Simulation summary

the (001) Pt<sub>3</sub>Ge<sub>2</sub>Si<sub>2</sub> surface (space group C2/m) (slab thickness = 5.0 Å) was studied in r²SCAN, where its WF equals 4.81 eV.

Within r²SCAN, the (100) BaIrGe<sub>3</sub> surface (space group I4mm) (terminated by BaIrGe<sub>3</sub> over BaIrGe<sub>3</sub>) is found to have a WF of 3.59 eV.

Within r²SCAN, the (114) TaCo<sub>4</sub>Al<sub>3</sub> surface (space group I4/mmm) is found to have a WF of 4.73 eV.

Within PBEsol, the (0001) NbCr<sub>2</sub>C<sub>2</sub> surface (space group P-3m1) (non-spin-polarized) is found to have a WF of 4.20 eV.